Within r²SCAN+rVV10, monoclinic Na1 Pu2 Se6 Tl3 [C2/m] is found to have a ⟨V$_{Bader}$⟩(Na) of 9.7 Å^3, a ⟨V$_{Bader}$⟩(Tl) of 30.5 Å^3, a ⟨V$_{Bader}$⟩(Pu) of 20.2 Å^3 and a ⟨V$_{Bader}$⟩(Se) of 33.9 Å^3.
monoclinic Au1 Ca1 O2 [C2/m] was studied in DFT (r2SCAN), where its ⟨V$_{Bader}$⟩(Ca) equals 12.0 Å^3, its ⟨V$_{Bader}$⟩(Au) equals 19.1 Å^3 and its ⟨V$_{Bader}$⟩(O) equals 12.6 Å^3.
monoclinic Ga1 Ti2 V2 [C2/m] was studied in DFT (r2SCAN), where its ⟨V$_{Bader}$⟩(Ti) equals 12.5 Å^3, its ⟨V$_{Bader}$⟩(V) equals 15.5 Å^3 and its ⟨V$_{Bader}$⟩(Ga) equals 20.9 Å^3.
tetragonal Ag4 Mg3 Sc1 [P4/mmm] was studied in DFT (r2SCAN), where its ⟨V$_{Bader}$⟩(Sc) equals 11.8 Å^3, its ⟨V$_{Bader}$⟩(Mg) equals 6.4 Å^3 and its ⟨V$_{Bader}$⟩(Ag) equals 29.4 Å^3.
hexagonal Ag7 La2 Mg12 [P$\bar{6}$] was studied in DFT (r2SCAN), where its ⟨V$_{Bader}$⟩(La) equals 26.0 Å^3, its ⟨V$_{Bader}$⟩(Mg) equals 8.6 Å^3 and its ⟨V$_{Bader}$⟩(Ag) equals 44.2 Å^3.
tetragonal Mn1 Ru1 Si2 Y1 [I$\bar{4}$m2] was studied in DFT (r2SCAN), where its ⟨V$_{Bader}$⟩(Y) equals 14.8 Å^3, its ⟨V$_{Bader}$⟩(Mn) equals 12.5 Å^3, its ⟨V$_{Bader}$⟩(Ru) equals 19.9 Å^3 and its ⟨V$_{Bader}$⟩(Si) equals 17.1 Å^3.
Within DFT (r2SCAN), BaHg(SeO3)2 [R-3] is found to have a ⟨V$_{Bader}$⟩(Ba) of 26.4 Å^3, a ⟨V$_{Bader}$⟩(Hg) of 18.2 Å^3, a ⟨V$_{Bader}$⟩(Se) of 14.1 Å^3 and a ⟨V$_{Bader}$⟩(O) of 16.1 Å^3.
Within DFT (r2SCAN), tetragonal Ag5 Au1 [P4/mmm] is found to have a ⟨V$_{Bader}$⟩(Ag) of 17.0 Å^3 and a ⟨V$_{Bader}$⟩(Au) of 19.0 Å^3.